Compound, Symmetry, Method, Hydrogenic donor binding energy [meV], Effective donor Bohr radius aD [Å], ε_static (point-charge screening)
CdTe2, Pa-3, r2SCAN+rVV10, 9.9, 34.1, 21.1